Simulation summary

C17H17O5P (space group P21, #4)
functional: r2SCAN+rVV10
E_hull: 202 meV/atom
E_coh: 5.02 eV/atom
theoretical density: 1.46 g/cm3

lanthanum cobalt germanide La2Co3Ge5 (space group Ibam, #72)
functional: r2SCAN meta-GGA
electric field gradient Vzz at La: 2.05 ×10²¹ V/m²
(Vxx − Vyy)/Vzz at the La site: 0.12
abs(CQ) for La: 10.2 MHz
highest ν_NQR(La): 2.18 MHz

Li(H2SeO3)(HSeO3) (space group Pc, #7)
functional: r2SCAN meta-GGA
root mean square displacement (RMSD) of Li along the crystallographic a axis at 298 K: 0.129 Å
r.m.s. amplitude of vibration of lithium parallel to the b axis at 298 K: 0.165 Å
root-mean-square displacement of lithium along the c axis at 298 K: 0.137 Å
root mean square displacement (RMSD) of H along the crystallographic a axis at 298 K: 0.166 Å
r.m.s. amplitude of vibration of hydrogen parallel to the b axis at 298 K: 0.168 Å
root-mean-square displacement of hydrogen along the c axis at 298 K: 0.152 Å

intermetallic LaCu5 (space group F-43m, #216)
functional: HSE06 hybrid DFT
computed band gap Eg: 0.00 eV
expt.: LaCu5 (Haucke compound, P6/mmm): band gap = 0 eV (a metal, no gap)

intermetallic SrZrCu2Zn2 (space group P-3m1, #164)
functional: r2SCAN meta-GGA
phonon-limited in-plane resistivity ρab at room temperature: 25.12 μΩ cm
c-axis electron-phonon resistivity at room temperature: 157.6 μΩ cm
electron-phonon interaction constant lambda: 0.529
electron mean free path at room temperature: 4.320 nm

ordered SnS1.5Se0.5 (space group C2/m, #12)
functional: r2SCAN+D3(BJ)
computed band gap Eg: 1.47 eV

AuGeAs2 (space group C2/m, #12), at 10 GPa
functional: r2SCAN meta-GGA
wavenumber of the lowest-lying optical phonon at the Brillouin zone centre (negative if imaginary): 66.96 cm⁻¹

potassium silver nickel fluoride K3AgNi2F9 (space group C2/m, #12)
functional: r2SCAN+U
n-type DOS effective mass: 1.7 m₀
conduction-band effective DOS at room temperature: 5.5e+19 cm⁻³
splitting between the lowest CB and the next like-spin CB: 3.67 eV
effective mass (holes): 2.2 m₀
valence-band density-of-states effective mass: 4.8 m₀
effective density of states in the valence band at room temperature: 2.7e+20 cm⁻³

LaAg2Zn3 (space group P6/mmm)
functional: r2SCAN meta-GGA
bandwidth of hyperbolic dispersion: 0.00 eV
average interband dielectric loss factor ε″ over the 800–2500 nm band: 38

ordered MgSe0.75S0.25 (space group Pmn21, #31), Cr replacing Mg (CrMg), site 2a at 0 0.15 0
functional: r2SCAN+rVV10 with HSE06 band edges
(+2/+1) level relative to the valence band maximum: 0.34 eV
(+2/+1) level's depth below the conduction band minimum: 3.52 eV
(+1/0) level relative to the valence band maximum: 1.38 eV
(+1/0) level's depth below the conduction band minimum: 2.48 eV
(0/-1) level relative to the valence band maximum: 2.96 eV
(0/-1) level's depth below the conduction band minimum: 0.90 eV

Tl2In2CrCl6 (space group C2/m)
functional: r2SCAN+U+rVV10
electron band mass: 6.80 m₀

nickel indium phosphide Ni2InP (space group Pmmn, #59)
functional: r2SCAN meta-GGA
N(EF): 0.39 per eV per atom

Ba2CoB2O6 (space group C2/m, #12), (100)-oriented surface, 8.3 Å film
functional: r2SCAN+rVV10
remark: not the ground state; doubtful: it includes the strain energy of another functional's geometry
surface energy: 0.91 J/m^2

Pnma LaAsTe(100) on Pnma NdBO3(100)
functional: r2SCAN+rVV10 with HSE06 band edges
remark: 4f levels left out
valence-band offset (LaAsTe minus NdBO3): 5.10 eV
conduction-band offset (LaAsTe minus NdBO3): -0.86 eV

Y5Ge4 (space group Cmce)
functional: r2SCAN meta-GGA
unscreened plasma frequency: 2.21 eV
root-mean-square Fermi velocity: 3.33 ×10⁵ m/s
ρ0 × λ: 35.8 ×10⁻¹⁶ Ω m²
lowest plasma frequency ωp: 0.68 eV
maximum Drude plasma frequency: 2.71 eV
ρλ product along the best axis: 23.9 ×10⁻¹⁶ Ω m²

intermetallic Hf2RuAu (space group P4/mmm, #123)
functional: r2SCAN meta-GGA
computed band gap Eg: 0.00 eV

Y2Rh2Ga (space group C2/c)
functional: r2SCAN meta-GGA
Y 4d orbital occupancy per atom: 1.9
Y 4d-band center vs. EF (occupied states): -2.41 eV
Rh 4d orbital occupancy per atom: 8.4
Rh 4d-band center vs. EF (occupied states): -2.50 eV
Ga 4s orbital occupancy per atom: 1.2
Ga 4s-band center vs. EF (occupied states): -6.93 eV

lanthanum iridium oxide La3Ir3O11 (space group Pn-3, #201)
functional: HSE06 hybrid DFT
computed energy gap for one spin direction: 0.88 eV

Ba2MgV2Si4O14 (space group P1, #1)
functional: r2SCAN+U
Bader volume averaged over Ba sites: 23.6 Å3
Bader volume averaged over Mg sites: 5.2 Å3
Bader volume averaged over V sites: 9.3 Å3
Bader volume averaged over Si sites: 2.8 Å3
Bader volume averaged over O sites: 16.1 Å3

AgSc(SeO4)2 (space group C2/m, #12), at 300 K
functional: r2SCAN meta-GGA
median phonon group velocity (heat-carrying modes, minimum-κ direction): 0.96 km s⁻¹

intermetallic Nb2Mn (space group I4/mmm, #139)
functional: r2SCAN meta-GGA
atomic volume: 15.6 Å3/atom

zirconium iron nickel silicide ZrFeNiSi2 (space group I-4m2, #119)
functional: r2SCAN meta-GGA
unscreened Drude ħω_p: 3.64 eV
lowest plasmon energy: 18.97 eV
percentage of solar radiation absorbed by an opaque slab: 46 %
luminous transmittance T_lum for a 10 nm thin film: 30 %
average interband dielectric loss factor ε″ over the 800–2500 nm band: 32

B2AsN (space group P-4m2, #115), +1.5% biaxial strain in the (001) plane
functional: HISS
atomic volume: 9.5 Å3/atom

BaSrPdO3 (space group Imm2)
functional: r2SCAN meta-GGA
electric field gradient Vzz at Ba: 3.02 ×10²¹ V/m²
(Vxx − Vyy)/Vzz at the Ba site: 0.23
abs(CQ) for Ba: 17.2 MHz
highest ν_NQR(Ba): 8.69 MHz
electric field gradient Vzz at Sr: 3.51 ×10²¹ V/m²
(Vxx − Vyy)/Vzz at the Sr site: 0.73